Simulation summary

At the PET-OMAD-S (machine-learned potential) level, hexagonal TlLa<sub>2</sub> (No. 194) shows a unit cell volume (Z = 2) of 186.1 Å³.
According to DFT (r2SCAN), hexagonal ordered Zr<sub>0.5</sub>Ti<sub>0.5</sub> (No. 191) has a unit cell volume of 246.7 Å³ and a number of atoms in the cell of 12.
At the PET-OMAD-S (machine-learned potential) level, WMoO6 (P4mm) shows a unit-cell volume of 111.6 Å³ and a number of formula units Z of 1.
At the DFT (r2SCAN) level, monoclinic InCd<sub>2</sub>Mg<sub>5</sub>TlTe<sub>8</sub> (No. 11) shows a unit cell volume (34 atoms) of 1175 Å³ and a volume per atom of 34.56 Å³.
At the DFT (PBEsol) level, tetragonal Hg<sub>4</sub>PbTe<sub>5</sub> (No. 119) shows a volume of the conventional unit cell (Z = 2) of 735.9 Å³.
According to DFT-LDA, K2ZrTaO6 (Fm-3m) has a cell volume of 527.8 Å³, a number of atoms in the cell of 40 and a volume per atom of 13.19 Å³.
At the DFT (r2SCAN) level, monoclinic Hg<sub>3</sub>Sr<sub>3</sub>Sb<sub>4</sub> (No. 11) shows a unit cell volume (Z = 2) of 647.0 Å³.
According to DFT (PBEsol), shandite-type Sn<sub>2</sub>Ni<sub>3</sub>S<sub>2</sub> has a unit cell volume (hexagonal axes) of 331.7 Å³ and a number of formula units Z of 3.